{"formula": "In4NPAs2", "sg": "Cm", "xc": "PET-MAD-S 1.6 (machine-learned potential)", "cell volume V [Å³]": 383.3, "number of formula units Z": 2, "volume per atom [Å³]": 23.96}
{"formula": "lithium metagermanate", "sg": "Cmc21", "xc": "r²SCAN", "cell volume V [Å³]": 252.6, "number of atoms in the cell": 24, "volume per atom [Å³]": 10.53}
{"formula": "Ag3AuSe6", "sg": "P-1", "xc": "PBEsol", "cell volume V [Å³]": 218.4, "number of atoms in the cell": 10}
{"formula": "C6H8Mn3O10P2", "sg": "P21/c", "xc": "r2SCAN+rVV10", "cell volume V (Z = 2) [Å³]": 671.1}
{"formula": "TaGeW2Si2", "sg": "Amm2", "xc": "r²SCAN", "cell volume V (Z = 2) [Å³]": 180.3}
{"formula": "BaPdZnAl", "sg": "R3m", "xc": "PET-OMAD-S (machine-learned potential)", "cell volume V (hexagonal axes) [Å³]": 288.4, "number of atoms in the cell": 12}
{"formula": "CaCdO2", "sg": "P4/mmm", "xc": "LDA", "cell volume V [Å³]": 50.85, "number of atoms in the cell": 4}
{"formula": "clausthalite (lead selenide)", "xc": "PW91", "cell volume V [Å³]": 238.8, "number of formula units Z": 4}
{"formula": "RePd8", "sg": "I4/mmm", "xc": "PBEsol", "cell volume V (Z = 2) [Å³]": 260.5}
{"formula": "Ni2(SeO3)Cl2", "sg": "Pnma", "xc": "r2SCAN+U", "cell volume V (Z = 4) [Å³]": 480.3, "volume per atom [Å³]": 15.01}
{"formula": "ScAl3Te6", "sg": "P-31c", "xc": "r2SCAN+rVV10", "cell volume V (20 atoms) [Å³]": 772.2, "volume per atom [Å³]": 38.61}
{"formula": "HfZrCN", "sg": "Pmn21", "xc": "PBE", "cell volume V [Å³]": 99.32, "number of atoms in the cell": 8}
{"formula": "Pd3B2", "sg": "R-3c", "xc": "r²SCAN", "cell volume V (hexagonal axes, Z = 6) [Å³]": 358.2, "volume per atom [Å³]": 11.94}
{"formula": "B2PN", "sg": "Amm2", "xc": "vdW-DF3-opt2", "cell volume V [Å³]": 97.63, "number of formula units Z": 2}
{"formula": "Na5Li4Ta3S12", "sg": "I-42m", "xc": "HSE06", "cell volume V (48 atoms) [Å³]": 1202}
{"formula": "Sr3Ge4P6", "sg": "P21/m", "xc": "r²SCAN", "cell volume V [Å³]": 619.8, "number of atoms in the cell": 26, "volume per atom [Å³]": 23.84}